Calculated properties

Calculations on glassy Ge5SiSe4 with r²SCAN with HSE06's shift (remark: a learned potential made the glass; this method failed a lab check: Tauc gap, between like materials) yield a calculated Tauc gap of 0.764 eV.
With DFT (r2SCAN), we obtain for LiLa2OsO6 (P21/c, No. 14) a bulk over shear modulus of 1.86, a longitudinal sound speed of 4.90 km/s, a transverse sound speed of 2.74 km/s, a mean sound speed of 3.05 km/s, a Debye temperature of 392 K and a minimum lattice thermal conductivity of 1.1 W/(m K).
Calculations on BaAg2SnSe2S2 (C2, No. 5) with r²SCAN + spin-orbit coupling (remark: The undoped crystal's own electrons and holes change the coefficient by 10 μV/K or more up to 10¹⁸ per cm³ at 900 K, and the second set's often at heavier doping and lower temperature too. Those values hang on the gap, and on giving electrons and holes the same relaxation time. r2SCAN usually makes a gap too narrow. HSE06 gives these bands a gap of 1.10 eV) yield a undoped conductivity over relaxation time (best conducting, 300 K) of 1.3e-05 ×10¹⁸ per Ω m s, a undoped conductivity over relaxation time (best conducting, 600 K) of 0.011 ×10¹⁸ per Ω m s, a undoped conductivity over relaxation time (best conducting, 900 K) of 0.13 ×10¹⁸ per Ω m s, a undoped conductivity over relaxation time (second, 300 K) of 1.1e-05 ×10¹⁸ per Ω m s, a undoped conductivity over relaxation time (second, 600 K) of 0.0089 ×10¹⁸ per Ω m s and a undoped conductivity over relaxation time (second, 900 K) of 0.11 ×10¹⁸ per Ω m s.
With r²SCAN+rVV10 with HSE06 band edges, we obtain for F-43m BP(110) on Ia-3 Y2O3(110) a valence offset (film less substrate) of 2.81 eV and a conduction offset (film less substrate) of -0.916 eV.
Calculations on V3MoS8 (Cm) (at 300 K) with r²SCAN+rVV10 yield a median speed (heat carriers along the best direction) of 3.3 km/s and a median lifetime (heat carriers along the best direction) of 17 ps.
With r²SCAN + spin-orbit coupling, we obtain for p-type conduction in HfPN3 (C2/c, No. 15) a Seebeck coefficient at 600 K (doping 1e+18 per cm³) of 661 μV/K, a Seebeck coefficient at 600 K (doping 1e+19 per cm³) of 463 μV/K, a Seebeck coefficient at 600 K (doping 1e+20 per cm³) of 270 μV/K and a Seebeck coefficient at 600 K (doping 1e+21 per cm³) of 114 μV/K.
Calculations on UCo4B(10-12) surface (P6/mmm, No. 191) (Co-terminated, with CoB beneath) with DFT (r2SCAN) yield a moment within spheres of topmost atoms (Co) of 0.81 μB.
Calculations on FeIn2Cl8 (C2/m, No. 12) with r²SCAN+U+rVV10 yield a net magnetic moment of 0.0 μB per atom.
With hybrid DFT (HSE06), we obtain for ScCrC2 (P4/nmm, No. 129) a lowest optical phonon at the zone centre (negative if imaginary) of 118.8 cm⁻¹.
Calculations on H at an interstitial site in Ca4AsPO (I4mm, No. 107) (in the growth that favours it most) with r²SCAN with HSE06 band edges yield a formation energy with Fermi level in mid gap of 1.24 eV.
With r²SCAN + spin-orbit coupling, we obtain for p-type conduction in Sr3ZnNb2O9 (P-3m1, No. 164) a highest power factor over relaxation time (300 K) of 64 ×10¹⁰ W/(m K² s), a highest power factor over relaxation time (600 K) of 110 ×10¹⁰ W/(m K² s) and a highest power factor over relaxation time (900 K) of 120 ×10¹⁰ W/(m K² s).
With DFT (r2SCAN), we obtain for Mg2Pd6BP (P-1) a mean Bader basin volume (Mg) of 6.0 Å³, a mean Bader basin volume (Pd) of 19.6 Å³, a mean Bader basin volume (B) of 6.4 Å³ and a mean Bader basin volume (P) of 14.6 Å³.
Calculations on CaI2 (0001) grown on Mg3Sb2 (0001) with r²SCAN+rVV10 yield a work of separation of 0.240 J/m², a shortest distance across of 3.23 Å and an interface dipole of -0.704 eV.
Calculations on Ba2Ca3Ag2 (C2/m, No. 12) with DFT (r2SCAN) yield a volume of 39 Å³ per atom.
Calculations on Mn (Cmcm) with DFT (r2SCAN) yield an interband ε2 (0.5 eV) of 29, an interband ε2 (0.75 eV) of 42, an interband ε2 (1 eV) of 27, an interband ε2 (1.25 eV) of 16, an interband ε2 (1.5 eV) of 12 and an interband ε2 (2 eV) of 11.
With r²SCAN+rVV10, we obtain for CaI2 (0001) grown on hexagonal MoTe2 (0001) a work of separation of 0.188 J/m², a shortest distance across of 3.93 Å and an interface dipole of -0.122 eV.
Calculations on AgCu3S2 (Ibam) with r²SCAN shifted to the HSE06 gap yield a refractive index at 589 nm (along a) of 2.90, a refractive index at 589 nm (along b) of 2.77 and a refractive index at 589 nm (along c) of 3.01.
With DFT (r2SCAN), we obtain for La2Ir3PdSb4 (P-4m2, No. 115) a unscreened plasma energy of free electrons of 3.65 eV, a least unscreened plasma energy over polarisations of 2.51 eV, a lowest plasmon of 15.63 eV, a sunlight absorbed by an opaque piece of 49 %, a daylight through a 10 nm film of 37 % and a width of hyperbolic range of 0.00 eV.
Calculations on LaNiNb2O7F (P4/mmm, No. 123) with MACE-MPA-0 (machine-learned potential) yield a volume of 15 Å³ per atom.
Calculations on Zr2Co3Sn (P63/mmc, No. 194) with DFT (r2SCAN) yield a reflectance (450 nm) of 57 %, a reflectance (550 nm) of 57 %, a reflectance (633 nm) of 53 % and a reflectance (650 nm) of 54 %.
With DFT (PBEsol), we obtain for Ga6Si5 (R-3c, No. 167) (remark: doubtful: the gap is so narrow that the bands may be inverted) a mean electron effective mass of 0.16 electron masses.
With DFT (r2SCAN), we obtain for In substituting for Hf in La2Hf3O9 (I23, No. 197) (1 in 6) a net spin moment of the cell of 1 μB and a largest spin moment on one atom of 0.456 μB.
Calculations on Zr2AuN (Cmcm, No. 63) with DFT (r2SCAN) yield an electrons per atom (filled shells, Zr 4d) of 2.8, a band centre from the Fermi level (filled shells, Zr 4d) of -2.82 eV, an electrons per atom (filled shells, Au 5d) of 9.5, a band centre from the Fermi level (filled shells, Au 5d) of -4.97 eV, an electrons per atom (filled shells, N 2p) of 4.1 and a band centre from the Fermi level (filled shells, N 2p) of -5.11 eV.
With DFT (r2SCAN), we obtain for CuMn2GeS4 (I-42m, No. 121) a formation energy of -0.7 eV per atom.